formula & space group & functional & result \\
\hline
NiTi$_{2}$ZrSi$_{4}$ & Pm, #6 & PET-OMat-S (machine-learned potential) & cell volume V (Z = 1) 125.2 Å³ \\
VTaS$_{5}$ & P$\bar{1}$, #2 & DFT-r2SCAN & cell volume V 275.4 Å³; number of formula units Z 2; volume per atom 19.67 Å³ \\